## clinopyroxene CaGe2MgO6, Mn incorporated on the Mg sublattice, growth conditions giving the lowest defect formation energy
r2SCAN with HSE06 band edges results
formation energy with the Fermi level at midgap: -0.32 eV

## Hf2Ni4Sb4Zr [I-42m, #121]
DFT (r2SCAN) results
incompressibility: 120 GPa